| crystal | symmetry | theory | remark | result |
|---|---|---|---|---|
| MgB2O4 | C2/c | DFT (r2SCAN) | - | unit cell volume 219.0 Å³; number of atoms in the cell 28 |
| TiTa2GeC4 | R3m | PET-OMAD-S (machine-learned potential) | - | unit cell volume (hexagonal axes, 24 atoms) 253.7 Å³ |
| NaCa3Rh3H12 | R-3m | DFT (r2SCAN) | - | unit cell volume (hexagonal axes) 562.0 Å³; number of atoms in the cell 57 |
| Ba4LaO5 | I4 | DFT (r2SCAN) | - | unit cell volume (20 atoms) 405.8 Å³ |
| As2TeS2 | C2 | r2SCAN+rVV10 | - | unit cell volume (Z = 2) 291.3 Å³ |
| ordered Ba0.5Ca0.5Se | P63/mmc | MACE-MPA-0+D3(BJ) (machine-learned potential) | - | unit cell volume 243.6 Å³; number of atoms in the cell 8 |
| Ba3Sr(C2O4)4 | P1 | DFT (r2SCAN) | - | unit cell volume 411.0 Å³; number of formula units Z 1 |
| PBr3 | P63 | DFT (LDA) | - | unit cell volume (8 atoms) 210.3 Å³ |
| Mn2AlGa | P4/mmm | DFT (PBEsol) | - | unit cell volume 50.94 Å³; number of formula units Z 1 |
| TiAlBr5Cl | P1 | MACE-MPA-0 (machine-learned potential) | - | unit cell volume 212.1 Å³; number of atoms in the cell 8 |
| ordered In0.75Al0.25Sb0.75As0.25 | Pmm2 | PET-OMat-S (machine-learned potential) | - | unit cell volume 263.6 Å³; number of atoms in the cell 8 |
| Au4CdSb3 | Cmmm | DFT (PBEsol) | - | unit cell volume (16 atoms) 356.0 Å³ |
| ZrNbSi2 | P21/m | DFT (r2SCAN) | - | unit cell volume 131.6 Å³; number of atoms in the cell 8 |
| AlCo3 | Pm-3m | DFT (PBEsol) | doubtful | unit cell volume 43.96 Å³; number of atoms in the cell 4 |
| In3AlSb4 | R3m | DFT (PBEsol) | - | unit cell volume (hexagonal axes) 798.5 Å³; number of formula units Z 3; volume per atom 33.27 Å³ |
| Sr2MgIn3 | Cm | AM05 | - | unit cell volume 354.0 Å³; number of atoms in the cell 12 |
| Bi7RuO8(NO3)8 | Cm | r2SCAN+rVV10 | - | unit cell volume 1224 Å³; number of atoms in the cell 96 |
| HfNbP | Pnma | DFT (r2SCAN) | - | unit cell volume 200.9 Å³; number of formula units Z 4 |
| SrMgSi | Pnma | DFT (r2SCAN) | - | unit cell volume 303.4 Å³; number of atoms in the cell 12 |
| Sc3GaGe | Cmmm | DFT (r2SCAN) | - | unit cell volume (20 atoms) 405.2 Å³; volume per atom 20.26 Å³ |
| MoSi2 (moly disilicide) | P4/mmm | r2SCAN+SOC | - | unit cell volume 49.03 Å³; number of formula units Z 1; volume per atom 16.34 Å³ |
| GaTaO4 | I41md | PET-OMAD-S (machine-learned potential) | - | unit cell volume (24 atoms) 260.9 Å³ |
| LaTiNi | Pnma | HSE12s | - | unit cell volume (12 atoms) 248.9 Å³ |
| davemaoite (monocalcium silicate) | Pm-3m | DFT (r2SCAN) | - | unit cell volume (Z = 1) 45.53 Å³ |